{"compound": "AsCuO4Tl", "space_group": "C2/c, #15", "method": "r2SCAN", "∂Eg/∂p [meV/GPa]": -10.3, "calculated dE_g/d ln V [eV]": 0.20, "calculated direct-gap volume deformation potential aV [eV]": -0.29, "logarithmic volume derivative of the magnetic moment": 0.11, "inverse volume compressibility [GPa]": 19.1}
{"compound": "C14H14CuN4O8", "space_group": "P-1, #2", "method": "r²SCAN+rVV10", "∂Eg/∂p [meV/GPa]": -18.7, "calculated dE_g/d ln V [eV]": 0.37, "calculated direct-gap volume deformation potential aV [eV]": -0.44, "inverse volume compressibility [GPa]": 19.8}
{"compound": "Mg2PN3", "space_group": "Cmc21", "method": "r2SCAN", "∂Eg/∂p [meV/GPa]": 50.8, "calculated dE_g/d ln V [eV]": -8.09, "calculated direct-gap volume deformation potential aV [eV]": -2.76, "inverse volume compressibility [GPa]": 159}
{"compound": "KNb3O8", "space_group": "Cmcm, #63", "method": "r2SCAN", "∂Eg/∂p [meV/GPa]": 9.3, "calculated dE_g/d ln V [eV]": -0.57, "calculated direct-gap volume deformation potential aV [eV]": 0.26, "inverse volume compressibility [GPa]": 60.5}
{"compound": "Co2K4O5Rb2", "space_group": "P4_2/mnm, #136", "method": "r²SCAN+U", "∂Eg/∂p [meV/GPa]": 86.5, "calculated dE_g/d ln V [eV]": -3.51, "calculated direct-gap volume deformation potential aV [eV]": -3.50, "logarithmic volume derivative of the magnetic moment": 0.10, "inverse volume compressibility [GPa]": 40.6}
{"compound": "C7H4Ag2O6S", "space_group": "P-1, #2", "method": "r²SCAN+rVV10", "∂Eg/∂p [meV/GPa]": 24.8, "calculated dE_g/d ln V [eV]": -0.72, "calculated direct-gap volume deformation potential aV [eV]": -0.82, "inverse volume compressibility [GPa]": 28.9}
{"compound": "Fe15O16", "space_group": "C2/m", "method": "r²SCAN+U", "∂Eg/∂p [meV/GPa]": -7.8, "calculated dE_g/d ln V [eV]": 1.25, "calculated direct-gap volume deformation potential aV [eV]": 1.43, "logarithmic volume derivative of the magnetic moment": 0.12, "inverse volume compressibility [GPa]": 159}
{"compound": "ordered Ag3Ta0.5Nb0.5Te4", "space_group": "P-4m2, #115", "method": "r²SCAN+rVV10", "∂Eg/∂p [meV/GPa]": -20.4, "calculated dE_g/d ln V [eV]": 0.46, "inverse volume compressibility [GPa]": 22.8}
{"compound": "Na2SbB3O8", "space_group": "P21/c", "method": "r2SCAN", "∂Eg/∂p [meV/GPa]": 43.4, "calculated dE_g/d ln V [eV]": -1.85, "inverse volume compressibility [GPa]": 42.7}
{"compound": "As3LaS6", "space_group": "P2_1/m, #11", "method": "r²SCAN+rVV10", "∂Eg/∂p [meV/GPa]": 56.2, "calculated dE_g/d ln V [eV]": -1.31, "calculated direct-gap volume deformation potential aV [eV]": -1.92, "inverse volume compressibility [GPa]": 23.4}
{"compound": "Cl8Fe7O18Sb10", "space_group": "P-1, #2", "method": "r²SCAN+U+rVV10", "∂Eg/∂p [meV/GPa]": -51.5, "calculated dE_g/d ln V [eV]": 1.58, "calculated direct-gap volume deformation potential aV [eV]": 1.53, "logarithmic volume derivative of the magnetic moment": 0.02, "inverse volume compressibility [GPa]": 30.7}
{"compound": "CuHo3S7Si", "space_group": "P6_3, #173", "method": "r2SCAN", "remark": "4f levels left out", "∂Eg/∂p [meV/GPa]": -37.2, "calculated dE_g/d ln V [eV]": 2.75, "calculated direct-gap volume deformation potential aV [eV]": 2.28, "inverse volume compressibility [GPa]": 74.1}
{"compound": "F8Na2Zn3", "space_group": "C2/m, #12", "method": "r2SCAN", "∂Eg/∂p [meV/GPa]": 30.3, "calculated dE_g/d ln V [eV]": -1.67, "calculated direct-gap volume deformation potential aV [eV]": -1.86, "inverse volume compressibility [GPa]": 55.0}
{"compound": "BiCa2O6Rh", "space_group": "P2_1/c, #14", "method": "r2SCAN", "∂Eg/∂p [meV/GPa]": 33.3, "calculated dE_g/d ln V [eV]": -4.91, "calculated direct-gap volume deformation potential aV [eV]": -5.20, "inverse volume compressibility [GPa]": 147}
{"compound": "C5H6OS2", "space_group": "P2_1/c, #14", "method": "r²SCAN+rVV10", "∂Eg/∂p [meV/GPa]": -122, "calculated dE_g/d ln V [eV]": 1.37, "calculated direct-gap volume deformation potential aV [eV]": 1.06, "inverse volume compressibility [GPa]": 11.2}
{"compound": "CaSnF6", "space_group": "R-3", "method": "r2SCAN", "∂Eg/∂p [meV/GPa]": 109, "calculated dE_g/d ln V [eV]": -0.42, "calculated direct-gap volume deformation potential aV [eV]": -0.42, "inverse volume compressibility [GPa]": 3.8}